compound, symmetry, functional, result
Cr3As, Pm-3n, GGA-PBE, unit cell volume 95.68 Å³; number of atoms in the cell 8
Rh2HoP2, P4/nmm, r²SCAN, unit-cell volume (10 atoms) 157.5 Å³
Ti2NiCoCa6O12, R32, GGA-PBEsol, "unit-cell volume (hexagonal axes, 66 atoms) 768.2 Å³; volume per atom 11.64 Å³"
AuK2PO4, P21/m, r²SCAN, volume of the unit cell 271.0 Å³; number of formula units Z 2
HfLi2Ca2Se5, C2/m, GGA-PBEsol, unit cell volume (Z = 2) 438.7 Å³
Zr4CN3, R-3m, PET-OMat-S (machine-learned potential), "volume of the unit cell (hexagonal axes, Z = 3) 297.2 Å³"
RePdP2, Pnma, r²SCAN+rVV10, unit cell volume (16 atoms) 249.3 Å³
Mo, P63/mmc, r²SCAN, unit-cell volume (2 atoms) 32.06 Å³
Sr2CrTaO6, Fm-3m, r²SCAN+U, conventional cell volume (Z = 4) 492.0 Å³
AlAgB4C4, P2/m, GGA-PBE, cell volume 96.68 Å³; number of formula units Z 1
SnCu3, Immm, r²SCAN, unit cell volume 112.0 Å³; number of formula units Z 2; volume per atom 14.01 Å³
TlCuO, P21/c, r²SCAN+U, unit cell volume (Z = 8) 455.3 Å³; volume per atom 18.97 Å³